Calculated properties

GGA-PBEsol run on SnGeS2 (space group P4/mmm, No. 123) finished: volume of the conventional unit cell (4 atoms) = 85.95 Å³
PET-OMAD-S (machine-learned potential) run on Cu2ZnPbS4 (space group I-42m) finished: volume of the conventional unit cell = 322.0 Å³, number of formula units Z = 2, volume per atom = 20.12 Å³
r²SCAN run on WAlC2 (space group P6_3/mmc, No. 194) finished: volume of the conventional unit cell = 78.64 Å³, number of atoms in the cell = 8, volume per atom = 9.830 Å³
r²SCAN+rVV10 run on Cs2SiAs2 (space group Ibam) finished: volume of the conventional unit cell (Z = 4) = 699.2 Å³
r²SCAN run on YTa2NbO6 (space group Cm) finished: volume of the conventional unit cell (Z = 2) = 257.0 Å³
vdW-DF-C09 run on RuPt2Te6 (space group C2/m, No. 12) finished: volume of the conventional unit cell = 447.3 Å³, number of formula units Z = 2
PBE+U run on Ba2Ca2MnF10 (space group C2/m, No. 12) finished: volume of the conventional unit cell (Z = 4) = 982.8 Å³
rigid-ion Morse (force field) run on SnO2 (space group R32, No. 155) finished: volume of the conventional unit cell (hexagonal axes, 27 atoms) = 783.8 Å³
r²SCAN run on Pd3B (space group Pnma, No. 62) finished: volume of the conventional unit cell = 203.4 Å³, number of formula units Z = 4
r²SCAN+D4 run on HoIr (space group Pm-3m, No. 221) finished: volume of the conventional unit cell = 38.46 Å³, number of atoms in the cell = 2
GGA-PBEsol run on Sr2SnS4 (space group Ama2, No. 40) finished: volume of the conventional unit cell (Z = 4) = 734.7 Å³
GGA-PBE run on rock-salt ZnS finished: volume of the conventional unit cell = 133.3 Å³, number of atoms in the cell = 8